{"compound": "CdCN2", "space_group": "R-3m, no. 166", "system": "+3.6% shear strain between [11-20] and [1-100]", "method": "LDA", "computed band gap [eV]": 2.14}
{"compound": "Y4AlS3", "space_group": "I4/mmm, no. 139", "system": "on the lattice of Y4InS3", "method": "LDA", "computed band gap [eV]": 0.00}
{"compound": "C4H6N4O3S2", "space_group": "P-1, no. 2", "method": "HSE06", "computed band gap [eV]": 4.40}
{"compound": "TlAg2MoCl8", "space_group": "P-1", "method": "r2SCAN+U+rVV10", "computed band gap [eV]": 1.05}
{"compound": "Sr2ZnNSb", "space_group": "P2_1/m, no. 11", "method": "N12-SX", "computed band gap [eV]": 0.89}
{"compound": "Hf2V2Ru", "space_group": "I4/mmm", "method": "r²SCAN", "computed band gap [eV]": 0.00}
{"compound": "CsLi2RhCl6", "space_group": "R-3, no. 148", "system": "at 6 GPa", "method": "N12-SX", "computed band gap [eV]": 3.85}
{"compound": "Tl2MnCl4", "space_group": "P21/m", "method": "HSE06", "computed band gap [eV]": 4.34}
{"compound": "RbNaSrCl4", "space_group": "P2_1/m, no. 11", "method": "HSE06", "computed band gap [eV]": 6.04}
{"compound": "TiW18O38", "space_group": "C2/m", "method": "r²SCAN", "computed band gap [eV]": 0.00}
{"compound": "AgLa3Y2", "space_group": "P4/mmm", "method": "PBEsol", "computed band gap [eV]": 0.00}
{"compound": "Y2O2Te", "space_group": "I4/mmm, no. 139", "system": "on the lattice of U2O2Te", "method": "HISS", "computed band gap [eV]": 1.93}